Computed values

[r²SCAN+D4] monoclinic GePS2Se [P2_1/c, monoclinic]: net spin moment = 0.0 Bohr magnetons per atom
[r2SCAN] monoclinic CrH7Nb [C2/c, monoclinic]: net spin moment = 0.0 Bohr magnetons per atom
[r2SCAN] rhombohedral F6FeIn [R-3, rhombohedral]: net spin moment = 0.0 Bohr magnetons per atom
[r²SCAN+rVV10] cubic NdO2Tl [Fd-3m, cubic] (remark: 4f moments left out): net spin moment = 0.0 Bohr magnetons per atom
[PBE] tetragonal Au2Pd4RhY [P4/mmm, tetragonal]: net spin moment = 0.0 Bohr magnetons per atom
[HSE06] triclinic O15V7 [P1, triclinic]: net spin moment = 0.1 Bohr magnetons per atom
[r²SCAN+rVV10] monoclinic Rb2Se4Te [C2/m, monoclinic]: net spin moment = 0.0 Bohr magnetons per atom
[r2SCAN] rhombohedral Pb7Rh [R-3, rhombohedral]: net spin moment = 0.0 Bohr magnetons per atom